compound	symmetry	system	experiment	functional	result
trigonal barium silicide	-	-	-	r2SCAN+D3(BJ)	DOS within ~0.2 eV of E_F 0.299 states/eV per atom; Fermi velocity averaged over the Fermi surface 5.787 10⁵ m/s
AgIn2AsSe2	I-4m2	(101) surface, ending in Ag over Se	-	r2SCAN+rVV10	workfunction 4.69 eV
Sr5Cr3O12Cl	P63	-	-	r2SCAN+U	effective valence band density of states (300 K) 1.1e+21 cm^-3; energy offset ΔE to the next same-spin valence band 0.00 eV; E_VBM − E_VBM(opposite spin) 2.30 eV
C5H12MnN2O9	P-1	-	-	r2SCAN+U+rVV10	elastic constant C11 53.1 GPa; elastic constant C12 16.2 GPa; elastic constant C13 17.4 GPa; elastic constant C22 30.2 GPa; elastic constant C23 26.8 GPa; elastic constant C33 66.1 GPa
selenium monosulfide	C2	conduction electrons	-	r2SCAN with spin–orbit coupling	Seebeck coefficient S at T = 900 K and doping concentration 1e+18 cm⁻³ -758 μV K⁻¹; Seebeck coefficient S at T = 900 K and doping concentration 1e+19 cm⁻³ -560 μV K⁻¹; Seebeck coefficient S at T = 900 K and doping concentration 1e+20 cm⁻³ -364 μV K⁻¹; Seebeck coefficient S at T = 900 K and doping concentration 1e+21 cm⁻³ -180 μV K⁻¹
SrBiO2I	Cmcm	-	-	r2SCAN	low-frequency dielectric constant 12.8
Tl2Cu2SnS4	Ibam	-	-	r2SCAN	high-frequency dielectric constant 9.32; refractive index n 3.05; birefringence δ 0.103; reflectivity below the band gap 0.257; optical polarizability 36.3 Å³ per formula unit; highest polar LO phonon frequency 360 cm⁻¹
Ca5MgPd6	Immm	-	-	r2SCAN	Re(ε) at 633 nm -11; optical dielectric constant (imaginary part, 633 nm) 7.2
WFe4Pt	F-43m	-	-	r2SCAN	avg. Bader charge (W) 0.63 e; avg. Bader charge (Fe) 0.10 e; avg. Bader charge (Pt) -1.02 e
Fm-3m strontium selenide (100) covered by I-42m Ag2BaGeS4(001)	-	-	-	r2SCAN+rVV10	separation work 0.415 J m-2; shortest distance across the interface 2.92 Å; interface dipole 0.642 eV
Zr2V3Mn	R-3m	-	-	r2SCAN	average spin moment per V atom including induced moments 1.12 μ_B; average spin moment per Mn atom including induced moments 1.63 μ_B
high-temperature clinoenstatite (magnesium metasilicate)	-	N incorporated on the O sublattice (NO), 8f (0.15, 0.47, 0.88), growth conditions giving the lowest defect formation energy	-	r2SCAN with HSE06 band edges	formation energy E_f of the defect with charge +1 for a Fermi level at the top of the valence band 1.25 eV; formation energy E_f of the defect with charge 0 for a Fermi level at the top of the valence band 2.20 eV; formation energy E_f of the defect with charge -1 for a Fermi level at the top of the valence band 4.98 eV
titanium monoarsenide	P-6m2	-2% biaxial strain parallel to (0001)	-	HSE12s	lowest q = 0 optical phonon frequency ν_opt (minus sign if imaginary) 254.9 cm⁻¹
LaNiAu	C2/m	-	-	r2SCAN	La 5d partial density of states at the Fermi level per eV per La atom 0.78; La 4f partial density of states at the Fermi level per eV per La atom 0.062; Ni 3d partial density of states at the Fermi level per eV per Ni atom 0.63; Au 5d partial density of states at the Fermi level per eV per Au atom 0.063
Rb3Cu2ZnF9	C2	-	-	r2SCAN+U	volume 13.9 Å3/atom
KNaPdCl6	P312	-	-	r2SCAN+rVV10	effective mass of electrons 6.00 m₀
Rb2TiHF7	P21/m	-	-	HSE06	theoretical minimum direct energy gap 7.23 eV; theoretical band gap in the presence of spin-orbit coupling 7.22 eV
TiCoNiZn	F-43m	neutral Zn vacancy (VZn), periodic cell with 32 atoms	-	PBEsol	average outward relaxation of the first-neighbor shell around the defect -0.072 Å; largest displacement of a host atom 0.080 Å
Ba3Sc2O5F2	I4/mmm	-	-	r2SCAN	hole effective mass in the ab plane 1.4 m₀
Fe5Zn	Cmmm	(010) slab, thickness t = 17.8 Å	-	MS-PBEl	theoretical band gap 0.00 eV
Ag2TeO4	C2/m	-	-	r2SCAN	distance between the nearest tellurium and oxygen atoms 1.86 Å; distance between the nearest silver and oxygen atoms 2.22 Å
HfNi3	R-3m	-	-	r2SCAN	elastic shear modulus 91.9 GPa; modulus of elasticity in tension 239 GPa; Poisson's ratio (μ) 0.30; ρ 11.7 g cm⁻³; bulk modulus −V(∂P/∂V) 201 GPa; universal anisotropy index (5G_V/G_R + K_V/K_R − 6) 0.12
Ba2IBr3	P-4m2	-	-	MACE-MPA-0 (machine-learned potential)	enthalpy of formation -2.27 eV per atom
Ti5B6	Cmmm	-	-	r2SCAN	percent change in lattice parameter a per 1% change in volume 0.30; relative change in lattice constant b (%) for a volume expansion of 1% 0.34; percentage change in lattice constant c for a volume change of 1% 0.36
Zr4MoAl3	P4/mmm	-	-	r2SCAN	volume-normalized absorption cross section of a small nanosphere in water (400–700 nm) 11 μm²/μm³; volume-normalized absorption cross section of a small nanosphere in water (700–1350 nm) 3.7 μm²/μm³
thallic fluoride	Pnma	-	density = 8.65 g/cm³ (298 K), formation enthalpy = -573.2 kJ/mol (298 K)	r2SCAN	convex hull distance ΔE_hull 0.0 meV per atom; cohesive energy E_c 3.19 eV per atom; ρ 8.67 g cm⁻³; ΔH_f (incl. SOC) -1.970 eV per atom
Fr2GeAs2	C2/c	neutral Ge-on-As antisite (GeAs), 30-atom host supercell, chemical potentials taken from the elemental phases	-	PBEsol	formation enthalpy 1.12 eV
gallium(III) arsenate	C2221	-	-	r2SCANh	magnetic moment 0.00 μB/atom
skippenite (Bi2Se2Te)	R-3m	-	-	rev-vdW-DF2	strong optical absorption onset E_onset at 10 μm⁻¹ 1.114 eV; spectral reflectance at 589 nm 67.78 %; 589 nm refractive index 5.170; extinction coefficient κ (λ = 589 nm) 5.110; 193 nm refractive index 1.119; extinction coefficient κ (λ = 193 nm) 1.101
La2RhZn7	P-4m2	-	-	r2SCAN	zz component of the La electric-field-gradient tensor in its principal axis system -2.90 ×10²¹ V/m²; EFG asymmetry parameter η at the La site 0.62; size of the La NMR quadrupolar coupling C_Q 14.4 MHz; frequency of the uppermost La NQR line 2.96 MHz; zz component of the Rh electric-field-gradient tensor in its principal axis system 3.67 ×10²¹ V/m²; EFG asymmetry parameter η at the Rh site 0.00
GaAl3P4	P-43m	-	-	r2SCAN	average longitudinal optical (LO) phonon energy 57 meV
MgMn(CO3)2	R-3	-	-	r2SCAN+U and HSE06	high-frequency dielectric constant 2.83; ε_ionic 4.75; refractive index n 1.68; birefringence δ 0.193; reflectivity below the band gap 0.065; optical polarizability 8.86 Å³ per formula unit